Computed values

- CsLu7S11 (Cmce, orthorhombic): PBEsol unit cell volume (Z = 8) 3695 Å³
- Au6CdAs (Pmm2, orthorhombic): PBEsol unit cell volume 139.4 Å³, number of atoms in the cell 8
- LaAg6Si2 (P4/mmm, tetragonal): PBEsol unit cell volume 162.4 Å³, number of atoms in the cell 9
- ScAgIn2 (P4/mmm, tetragonal): r²SCAN unit cell volume 83.96 Å³, number of formula units Z 1, volume per atom 20.99 Å³
- ZrS2 (P21/c): PBEsol unit cell volume 238.4 Å³, number of atoms in the cell 12
- Lu2Pt5Si2 (P4/mmm, tetragonal): PBEsol unit cell volume (Z = 1) 147.4 Å³
- Au2SiSe3 (Cmc21, orthorhombic): rVV10 (remark: doubtful: it relaxed to a cell whose proportions differ from the given one's by over 8%) unit cell volume (24 atoms) 621.4 Å³
- Mg2AgZn3 (R-3m, rhombohedral): PBEsol unit cell volume (hexagonal axes) 295.8 Å³, number of formula units Z 3
- BaIn2SiS6 (P1, triclinic): r2SCAN+rVV10 unit cell volume (10 atoms) 249.2 Å³
- Nb2Ni (I4/mcm, tetragonal): HSE06 unit cell volume 185.0 Å³, number of formula units Z 4
- Y3NiGaS7 (P63): r²SCAN unit cell volume (24 atoms) 489.4 Å³
- BaMg4Ga2Sn (P4/mmm, tetragonal): PBEsol unit cell volume (Z = 1) 201.6 Å³
- Li2MgZrSeS3 (Pm, monoclinic): PBEsol unit cell volume 144.0 Å³, number of atoms in the cell 8
- OsRh4 (C2/m, monoclinic): SevenNet-0 (machine-learned potential) unit cell volume (10 atoms) 143.5 Å³, volume per atom 14.35 Å³
- CdHg3Ge2Te8 (C2): r²SCAN unit cell volume 987.8 Å³, number of formula units Z 2
- NbVN2 (P-6, hexagonal): PBEsol unit cell volume (Z = 3) 114.6 Å³, volume per atom 9.550 Å³